Simulation summary

Y3Ru2Hg [P4/mmm]
functional: r2SCAN
volume per atom: 21.5 Å³/atom

hexagonal Y10Ga3Si3 [P-62m, hexagonal]
functional: r2SCAN
volume per atom: 25.6 Å³/atom

V5W2Ir [I4/mmm]
functional: r2SCAN
interband imaginary permittivity ε″ at 3 eV: 25
interband imaginary permittivity ε″ at 5 eV: 12

tetragonal Pt2Pd3 [I4/mmm, tetragonal]
functional: PBEsol
lowest optical phonon frequency at Γ (imaginary shown as negative): 69.12 cm^-1

tetragonal MgCu2SiSe4 [I-42m, tetragonal]
functional: PET-OMat-S (machine-learned potential)
c44: 34.14 GPa
Voigt-Reuss-Hill Poisson ratio ν_VRH: 0.322
polycrystalline longitudinal sound velocity: 4.523 km/s
aggregate shear-wave velocity V_S: 2.319 km/s
elastic-constant Debye temperature T_D: 274.0 K

SmAu3Al7 [R-3c]
functional: r2SCAN
C11: 186 GPa
C12: 73.8 GPa
C13: 62.2 GPa
C33: 247 GPa
C44: 83.8 GPa
C14: -1.8 GPa

LaIn0.75Sc0.25O3 [Pnma, orthorhombic], disordered solid solution
functional: HSE06
computed band gap with SOC: 4.93 eV

tetragonal Ce2Ir2Pb [P4/mbm, tetragonal]
functional: r2SCAN
average QTAIM atomic volume of Ce: 18.8 Å^3
average QTAIM atomic volume of Ir: 23.7 Å^3
average QTAIM atomic volume of Pb: 26.2 Å^3

La8Ir4Pt [C2/m]
functional: r2SCAN
formation enthalpy: -0.79 eV/atom

V4InC3 [P63/mmc]
functional: r2SCAN
G-modulus: 157 GPa
elastic modulus (E): 381 GPa
Poisson's ratio: 0.21
theoretical density: 6.70 g/cm3
K: 219 GPa
universal anisotropy factor A_U: 0.04

monoclinic Y3NiPd [C2/m, monoclinic]
functional: r2SCAN
worst-axis ρ_0λ: 34.5 ×10⁻¹⁶ Ω m²

cubic ScPdZn4 [F-43m, cubic]
functional: r2SCAN
zz component of the Sc electric-field-gradient tensor in its principal axis system: 0.00 ×10²¹ V/m²
zz component of the Pd electric-field-gradient tensor in its principal axis system: 0.00 ×10²¹ V/m²
zz component of the Zn electric-field-gradient tensor in its principal axis system: -1.90 ×10²¹ V/m²
asymmetry parameter η of the Zn EFG tensor: 0.00
absolute value of the nuclear quadrupole coupling constant of zinc: 5.60 MHz
highest ν_NQR(Zn): 1.68 MHz